DFT results

Y3Au2In4 (C2/m)
functional: r2SCAN meta-GGA
absorption of a small sphere in water (400 to 700 nm): 16 μm²/μm³
absorption of a small sphere in water (700 to 1350 nm): 4.8 μm²/μm³

ordered In0.75Al0.25P0.25As0.75 (Pmm2), at a pressure of 2 GPa
functional: DFT-LDA
lowest optical phonon at the zone centre (negative if imaginary): 42.23 cm⁻¹

GaAlTe2 (P-6m2)
functional: r2SCAN+rVV10
lowest optical vibration at Γ: 18 cm⁻¹
highest vibration at Γ, with the longitudinal shift: 438 cm⁻¹
largest principal static permittivity: 10.7

Ba2Mg4Zn3In (P-4m2)
functional: r2SCAN meta-GGA
states at the Fermi level: 0.53 per eV per atom

LaNiGa11 (C2/m)
functional: r2SCAN meta-GGA
mean Bader charge (La): 1.47 e
mean Bader charge (Ni): -0.39 e
mean Bader charge (Ga): -0.10 e

Zn2TeSe (P-4m2), F on Te's site
functional: DD-RSH-CAM
transition level above valence band (+1/-1): 1.58 eV
transition level below conduction band (+1/-1): 0.85 eV

RaAl2As2O7 (R32)
functional: r2SCAN meta-GGA
volume: 16.9 Å³ per atom

YSbF8 (P21/m)
functional: r2SCAN meta-GGA
electrons per atom (filled shells, Y 4d): 0.9
band centre from the valence band top (filled shells, Y 4d): -2.36 eV
electrons per atom (filled shells, Sb 5s): 0.6
band centre from the valence band top (filled shells, Sb 5s): -7.96 eV
electrons per atom (filled shells, Sb 5p): 0.8
band centre from the valence band top (filled shells, Sb 5p): -4.81 eV

Ir3Sn (Pm-3m)
functional: DFT (PBEsol)
volume: 15.2 Å³ per atom

amorphous La2O3, interstitial Co, mean over sites
functional: HSE06 hybrid DFT
remark: this method missed its lab check; a learned potential made the glass
vertical level above valence band (charge +1 to +2): 1.32 eV
vertical level below conduction band (charge +1 to +2): 3.45 eV
vertical level above valence band (charge 0 to +1): 2.90 eV
vertical level below conduction band (charge 0 to +1): 1.87 eV

Sr3Rh4Zn4 (I-43m)
functional: r2SCAN meta-GGA
field gradient Vzz (Zn): -7.86 ×10²¹ V/m²
field gradient's asymmetry (Zn): 0.00
quadrupole coupling size (Zn): 23.2 MHz
highest NQR line (Zn): 6.96 MHz

Rb3SrZn2F9 (P-3m1)
functional: r2SCAN meta-GGA
mean Bader charge (Rb): 0.90 e
mean Bader charge (Sr): 1.69 e
mean Bader charge (Zn): 1.51 e
mean Bader charge (F): -0.82 e